With r²SCAN+rVV10, we obtain for GdI3 (C2/m) a mean spins with what they induce (Gd) of 7 μB.